First-principles data

r2SCAN meta-GGA predicts that maleevite (BaSi2B2O8) has a distance to the convex hull of 0.0 meV per atom, an E_coh of 6.57 eV per atom and a D_calc of 3.75 g/cm³.
r2SCAN meta-GGA gives Pt5Ag3 [#38] a G-modulus of 57.2 GPa, a modulus of elasticity in tension of 156 GPa, a Poisson's ratio of 0.37, a D_calc of 17 g/cm³, a bulk modulus (K) of 194 GPa and a universal anisotropy index A^U of 0.88.
r2SCAN meta-GGA gives MoPt4Cu [#12] an interband part of Im ε(ω) at a photon energy of 0.5 eV of 112, an interband part of Im ε(ω) at a photon energy of 0.75 eV of 79, an interband part of Im ε(ω) at a photon energy of 1 eV of 59, an interband part of Im ε(ω) at a photon energy of 1.25 eV of 53, an interband part of Im ε(ω) at a photon energy of 1.5 eV of 45 and an interband part of Im ε(ω) at a photon energy of 2 eV of 37.
r2SCAN meta-GGA predicts that Y4CTeSe2 [#10] has a mean atomic volume of 23.7 A^3/atom.
r2SCAN+rVV10 gives CsNaAsCl6 [#149] a density of states effective mass for electrons of 15 m0, an effective conduction band density of states (300 K) of 1.4e+21 per cm³, a separation between the lowest conduction band and the next one of the same spin of 3.63 eV, a hole DOS mass mdh of 21 m0, an effective DOS Nv (T = 300 K) of 2.4e+21 per cm³ and an energy separation to the next valence band of the same spin of 1.06 eV.
r2SCAN shifted to the HSE06 gap gives Na6P4O10·4H2O [#2] a long-wavelength index of refraction of 1.59, an optical dielectric constant of 2.52, a real refractive index (589 nm) of 1.61, a long-wavelength refractive-index anisotropy of 0.058, a birefringence at 589 nm of 0.070 and an Abbe coefficient of 42.
PET-OMat-S (machine-learned potential) gives BeZnTe2 [#156] (-2.25% (0001) biaxial strain) an orientation-averaged phonon thermal conductivity at 300 K of 18.81 W/m·K, a κL (⊥ c, 300 K) of 20.26 W/m·K, a κL,c(300 K) of 15.92 W/m·K and an average lattice thermal conductivity of the isotopically pure crystal at 300 K of 20.48 W/m·K.
r2SCAN meta-GGA predicts that BaSc4In5 [#123] has a bandwidth of hyperbolic dispersion of 0.00 eV and a mean interband ε″ (800–2500 nm) of 35.
HSE06 hybrid DFT gives CsHPo [#38] a calculated band gap with SOC of 0.00 eV.
r2SCAN+rVV10 gives amorphous SiGeSrOx (Si:Ge:Sr = 51:25:24) (remark: a learned potential made the glass) a harmonic heat capacity at 100 K of 0.237 J/g·K, a harmonic heat capacity at 150 K of 0.347 J/g·K, a harmonic heat capacity at 200 K of 0.434 J/g·K, a harmonic heat capacity at 250 K of 0.504 J/g·K, a harmonic heat capacity at 300 K of 0.561 J/g·K and a harmonic heat capacity at 400 K of 0.644 J/g·K.
DFT (PBEsol) predicts that Mg4SSe2Te [#21] (+1.6% strain along the [001] axis, no transverse cell relaxation) has a hole effective mass (harmonic mean over directions) of 1.354 m0, an energy relative to the unstrained structure of 1.168 meV per atom and a uniaxial tensile stress (negative in compression) of 0.907 GPa.
r2SCAN+rVV10 predicts that FrYbCoSe3 [Cmcm] (remark: One compound that might be among its lowest competing phases, FrYb3Se5 (structure by analogy, space group Pnma, with 36 atoms in its primitive cell), went uncalculated, so the energy above the hull may be too low) has a distance to the convex hull of 0.0 meV per atom.